DFT results

At the HSE06 level, HgSc₄As₄S in R3m, #160 shows a computed band gap of 2.18 eV.
According to HSE06, SiH₂Cl₂ in Fdd2, #43 has a computed band gap of 6.59 eV.
At the HSE06 level, Ta₂MoWSi₂C₆ in Cm, #8 (+2.4% (001) biaxial strain, out-of-plane dimension fixed) shows a computed band gap of 0.00 eV.
At the HSE06 level, wurtzite InN in P63mc (+1.8% shear strain between [1-100] and [11-20]) shows a computed band gap of 0.65 eV. As measured, unstrained InN (P63mc) has a band gap of 0.7 eV (approximate).
At the HSE06 level, Fr₄NpO₅ in I4, #79 shows a computed band gap of 3.56 eV.
At the r2SCAN level, CuAsF₆ in R3̄, #148 shows a computed band gap of 0.11 eV.
At the HSE06 level, Pd₃P₂Se₆S₂ in P3̄m1, #164 shows a computed band gap of 2.13 eV.
According to PBEsol, a (100)-oriented Ta₂NbGa₂ surface in P4/mbm, #127 (13.7 Å thick layer) has a computed band gap of 0.00 eV.